Simulation summary

Compound & Space group & Theory & Remark & Total magnetization per formula unit [μB] \\
\hline
TlCdUCl6 & P-31c & r²SCAN+U & - & 3.00 \\
K2RuSe2 & Immm & r²SCAN & - & 0.00 \\
CrVW2O8 & Cmmm, No. 65 & r²SCAN+U & - & 7.00 \\
VNbO4 & P2/c, No. 13 & LDA & other calculations of this phase find no net moment & 2.00 \\
TiOI & Pmmn, No. 59 & rev-vdW-DF2 & - & 0.00 \\
Y3Co2N3 & I4/mmm & r²SCAN & the magnetic order is undecided & 0.00 \\
bismuth nickel manganese oxide & R3, No. 146 & r²SCAN+U & - & 5.0 \\
AmWO4 & C2/c, No. 15 & r²SCAN+U & - & 7.00 \\